DFT results

vdW-DF2 predicts that a thin film exposing the (110) face of Hf₅RuRh₄ (about 9 Å thick, with cobalt in place of the outermost rhodium) has an electron work function of 3.63 eV.
DFT-r2SCAN predicts that the (100) surface plane of Ho₆Co₂Al [Immm] (terminated by Ho over Ho and Ho₂Co₂Al) has an electron work function of 2.86 eV.